At the r2SCAN+rVV10 shifted to the HSE06 gap level, tetragonal Fr2RbH3 [I4/mmm, No. 139] shows a refractive index at long wavelengths of 1.76, an electronic permittivity of 3.09, a refractive index at 589 nm of 1.83, a birefringence at long wavelengths of 0.010, a birefringence at 589 nm of 0.015 and a Abbe number of 11.
According to HSE06+BSE, triclinic BeZnIBr3 [P1, No. 1] has a binding energy of the lowest direct exciton of 1.244 eV, an energy of the lowest bright exciton of 4.223 eV and a refractive index at 589 nm with excitons of 1.988.
At the r2SCAN level, hexagonal La3CuSiS7 [P63, No. 173] (300 K) shows a lattice thermal conductivity within one 100 nm grain (a) of 1.4 W/(m K), a lattice thermal conductivity within one 100 nm grain (b) of 1.4 W/(m K) and a lattice thermal conductivity within one 100 nm grain (c) of 2.2 W/(m K).
At the r2SCAN level, BaRhIrO6 [P312] (at 600 K) shows a lattice thermal conductivity (a) of 2.7 W/(m K), a lattice thermal conductivity (b) of 2.7 W/(m K) and a lattice thermal conductivity (c) of 1.1 W/(m K).